DFT results

Within DFT (r2SCAN), Sc2HfPd3 in Cmmm, orthorhombic is found to have a crystal density of 8.96 g/cc.

Within r²SCAN+rVV10, Ge3Ga2Se3Te3 in R3m, rhombohedral is found to have a crystal density of 5.933 g/cc, a ⟨dNN⟩ of 2.680 Å, a unit-cell edge length a of 3.906 Å, a cell parameter along the c axis of 62.11 Å and a mean Ga-site bond distance (CN = 6) of 2.688 Å.

YGe3N3 in P-31m was studied in DFT (r2SCAN), where its crystal density equals 5.12 g/cc, its E_hull (compound itself excluded from the hull) equals 350 meV per atom and its cohesive energy Ec equals 4.60 eV per atom.

Within r²SCAN+rVV10, a-HfO2–La2O3 (78 mol% HfO2, 22 mol% La2O3) (remark: a learned potential made the glass) is found to have a volumetric mass density of 8.17 g/cc.

Ca5GeP2 in C2/c was studied in r²SCAN+rVV10, where its crystal density equals 2.65 g/cc, its E_hull (compound itself excluded from the hull) equals 3 meV per atom and its cohesive energy Ec equals 3.88 eV per atom.

Bi2NiHfO6 in P21/c, monoclinic was studied in r²SCAN+U+rVV10, where its crystal density equals 9.81 g/cc and its E_hull (compound itself excluded from the hull) equals 22 meV per atom.

Within DFT (r2SCAN), SrFeO4 in P21/c is found to have a crystal density of 4.06 g/cc, an E_hull (compound itself excluded from the hull) of 42 meV per atom and a cohesive energy Ec of 4.83 eV per atom.

a-SiO2–MgO (57 mol% SiO2, 43 mol% MgO) was studied in r²SCAN+rVV10 (remark: a learned potential made the glass), where its mass per unit volume equals 2.671 g/cc, its Young's modulus E equals 90.072 GPa, its average cation coordination number equals 4.323, its mean bond distance equals 1.814 Å and its energy of formation equals -2.979 eV per atom.

Within DFT (r2SCAN), CaPt4Si2 in P42/mnm, tetragonal is found to have a crystal density of 12.69 g/cc, an E_hull (compound itself excluded from the hull) of 50 meV per atom, a cohesive energy Ec of 5.80 eV per atom and an electronic density of states at the Fermi level N(EF) of 0.43 per eV per atom.

Ta2Pd in Fmmm, orthorhombic was studied in DFT (r2SCAN), where its crystal density equals 15.48 g/cc, its E_hull (compound itself excluded from the hull) equals 36 meV per atom, its cohesive energy Ec equals 6.90 eV per atom and its electronic density of states at the Fermi level N(EF) equals 0.74 per eV per atom.

Sn3Si4Ge7 in R3m, rhombohedral (R3m order with 14% unlike pairs) was studied in DFT (r2SCAN), where its crystal density equals 4.755 g/cc, its ⟨dNN⟩ equals 2.468 Å, its unit-cell edge length a equals 4.096 Å and its cell parameter along the c axis equals 70.45 Å.

Within DFT (r2SCAN), La4O4TeS in Cmmm, orthorhombic is found to have a crystal density of 6.091 g/cc, a ⟨dNN⟩ of 2.596 Å, a unit-cell edge length a of 5.737 Å, a lattice constant b of 12.91 Å, a cell parameter along the c axis of 5.737 Å and a mean La-site bond distance (CN = 4) of 2.372 Å.